First-principles data

crystal; symmetry; functional; energy of formation [eV per atom]
Ba2TiSnO6; Amm2; DFT-PBEsol; -2.80
ZrCoRuSn; F-43m; DFT-r2SCAN; -0.46
rhombohedral Sc2BiSbO6; R3; DFT-PBEsol; -2.46
tetragonal sodium mercury aluminum oxide (NaHg2AlO4); P-42_1c; r²SCAN+rVV10; -1.56